epsilon-Ti2N (P42/mnm) | PBEsol+DMFT | Sommerfeld coefficient γ 4.140 mJ/(mol K²)
BaRuSbO6 (P312, no. 149) | r2SCAN | molar heat capacity at constant volume at 50 K 34.2 J/(mol K) | molar heat capacity at constant volume at 100 K 73.8 J/(mol K) | molar heat capacity at constant volume at 200 K 134.1 J/(mol K) | molar heat capacity at constant volume at 298 K 170.1 J/(mol K) | molar heat capacity at constant volume at 600 K 207.9 J/(mol K) | molar heat capacity at constant volume at 1000 K 217.8 J/(mol K)
BaPdCu2 (R3m, no. 160) | r2SCAN | formation energy relative to the convex hull 59 meV atom⁻¹ | cohesive energy 3.72 eV atom⁻¹ | density of states at the Fermi energy 0.44 per eV per atom | bare linear specific-heat coefficient γ_b 4.16 mJ/(mol K²) | ρ_calc 6.94 g/cc
ordered MgIn0.5Al0.5 (Pmmm, no. 47) | r2SCAN | formation energy relative to the convex hull 49 meV atom⁻¹ | cohesive energy 2.40 eV atom⁻¹ | density of states at the Fermi energy 0.36 per eV per atom | bare linear specific-heat coefficient γ_b 1.70 mJ/(mol K²) | ρ_calc 3.81 g/cc
amorphous (HfO2)0.691(SiO2)0.278(Al2O3)0.031 | r²SCAN+rVV10 (remark: a learned potential made the glass) | S_vib(300 K) 2.20 k_B per atom | zero-point energy 78.8 meV atom⁻¹
Co3IrAl4 (Pmmm, no. 47) | PBEsol+DMFT | Sommerfeld coefficient γ 10.288 mJ/(mol K²)
CaAu4Ga4 (P42/nmc) | r2SCAN | formation energy relative to the convex hull 61 meV atom⁻¹ | cohesive energy 3.39 eV atom⁻¹ | density of states at the Fermi energy 0.35 per eV per atom | bare linear specific-heat coefficient γ_b 7.47 mJ/(mol K²) | ρ_calc 10.4 g/cc | E_form (SOC) -0.393 eV atom⁻¹
Gd3Ni2Rh2Si4 (Immm, no. 71) | r2SCAN | formation energy relative to the convex hull 0.0 meV atom⁻¹ | cohesive energy 5.60 eV atom⁻¹ | density of states at the Fermi energy 0.45 per eV per atom | bare linear specific-heat coefficient γ_b 11.7 mJ/(mol K²) | ρ_calc 7.84 g/cc
SrNb5O8 (P4/m, no. 83) | r2SCAN | phonon entropy S_ph(50 K) 20 J/(mol K) | phonon entropy S_ph(100 K) 69 J/(mol K) | phonon entropy S_ph(200 K) 185 J/(mol K) | phonon entropy S_ph(298 K) 284 J/(mol K) | phonon entropy S_ph(600 K) 498 J/(mol K) | phonon entropy S_ph(1000 K) 669 J/(mol K)
LaRh2GaSi (P4/nmm, no. 129) | r2SCAN | formation energy relative to the convex hull 13 meV atom⁻¹ | cohesive energy 5.49 eV atom⁻¹ | density of states at the Fermi energy 0.68 per eV per atom | bare linear specific-heat coefficient γ_b 8.00 mJ/(mol K²) | ρ_calc 8.14 g/cc
ZrCo6Ga5 (Cmmm) | r2SCAN | formation energy relative to the convex hull 37 meV atom⁻¹ | cohesive energy 4.26 eV atom⁻¹ | density of states at the Fermi energy 0.29 per eV per atom | bare linear specific-heat coefficient γ_b 8.3 mJ/(mol K²) | ρ_calc 8.82 g/cc
La2Pd3AuP4 (P-4m2, no. 115) | r2SCAN | formation energy relative to the convex hull 56 meV atom⁻¹ | cohesive energy 4.69 eV atom⁻¹ | density of states at the Fermi energy 0.28 per eV per atom | bare linear specific-heat coefficient γ_b 6.5 mJ/(mol K²) | ρ_calc 8.26 g/cc | E_form (SOC) -0.981 eV atom⁻¹
monoclinic FeNbO4 (P2/c, no. 13) | r²SCAN+U | phonon entropy S_ph(50 K) 3.6 J/(mol K) | phonon entropy S_ph(100 K) 19.8 J/(mol K) | phonon entropy S_ph(200 K) 63.0 J/(mol K) | phonon entropy S_ph(298 K) 103.2 J/(mol K) | phonon entropy S_ph(600 K) 192.6 J/(mol K) | phonon entropy S_ph(1000 K) 265.2 J/(mol K)
MgAu2Al (P4/mmm, no. 123) | r2SCAN | formation energy relative to the convex hull 62 meV atom⁻¹ | cohesive energy 3.51 eV atom⁻¹ | density of states at the Fermi energy 0.24 per eV per atom | bare linear specific-heat coefficient γ_b 2.28 mJ/(mol K²) | ρ_calc 11 g/cc | E_form (SOC) -0.488 eV atom⁻¹
Pt5Zn (C2/m, no. 12) | r2SCAN | formation energy relative to the convex hull 20 meV atom⁻¹ | cohesive energy 5.23 eV atom⁻¹ | density of states at the Fermi energy 0.94 per eV per atom | bare linear specific-heat coefficient γ_b 13.32 mJ/(mol K²) | ρ_calc 19.24 g/cc | E_form (SOC) -0.233 eV atom⁻¹
CaLa2Te4 (I-42d, no. 122) | r²SCAN+rVV10 | molar heat capacity at constant volume at 50 K 92.4 J/(mol K) | molar heat capacity at constant volume at 100 K 144.9 J/(mol K) | molar heat capacity at constant volume at 200 K 165.9 J/(mol K) | molar heat capacity at constant volume at 298 K 170.8 J/(mol K) | molar heat capacity at constant volume at 600 K 173.6 J/(mol K) | molar heat capacity at constant volume at 1000 K 174.3 J/(mol K)